According to HSE06 defect energies with mass action, WS2 with a WSe2 content of 50% and niobium doping of 10^20.66 cm⁻³, for a growth temperature of 1000 °C and an anion share of 0.7 (remark: an upper limit) has a base-10 logarithm of the compensating charge per cubic centimeter of 12.
At the VASP (PBEsol with hybrid band edges) level, MoS2 with 30% WS2, doped with 10^20.7 cm⁻³ Nb, grown at 1100 °C with anion share 0.88 and 10^−4 bar of hydrogen, annealed at 675 °C (remark: hydrogen from H2 or its compound with the anion, whichever gives it the lower chemical potential; an upper limit) shows a base-10 logarithm of the compensating charge per cubic centimeter of 12.
According to HSE (33% exact exchange) defect energies in mass action, nitrogen-doped MgTe containing 17 mol% ZnTe, with a dopant concentration of 10^15.8 cm⁻³, after growth in 10^0 bar of hydrogen at 700 °C and anion share 0.7 followed by annealing at 600 °C (remark: an upper limit) has a base-10 logarithm of the compensating charge per cubic centimeter of 12.
According to HSE06 defect energies in mass action, the 4H polytype of SiC containing 10^17.58 Al dopant atoms/cm³ after 1400 °C growth in a 10^−1 bar hydrogen ambient with anion share 1 followed by annealing at 1400 °C (remark: hydrogen from H2 or its compound with the anion, whichever gives it the lower chemical potential; an upper limit) has a base-10 logarithm of the compensating charge per cubic centimeter of 12.